DFT results

AgCdAlTe₃ (I-42d), neutral V_Cd center, Cd-rich regime by r2SCAN+rVV10 => formation energy 2.2 eV
Cu₂ZnSnSe₃S (Cm) by HSE06 + SOC => electron mass in the lightest direction 0.12 m_e, electron mass in the heaviest direction 0.13 m_e, electron density of states mass 0.11 m_e, effective density of conduction states at 300 K 9.7e+17 per cm³, hole mass 0.58 m_e, hole mass in the lightest direction 0.32 m_e
yttrium nickel borocarbide (YNi₂B₂C) (I4/mmm), neutral V_Y center, Y-rich regime by r2SCAN => unrelaxed formation energy 4.80 eV, change of net moment 0.0 μB
ordered PdSn₀.₅Ge₀.₅ (Pmn2₁), recoil-free γ-ray resonance absorption by tin-119 by r2SCAN => isomer shift against CaSnO3 or SnO2 (Sn) 1.97 mm/s, quadrupole splitting (Sn) 0.97 mm/s, field gradient Vzz (Sn) -11.7 ×10²¹ V/m², field gradient's asymmetry (Sn) 0.02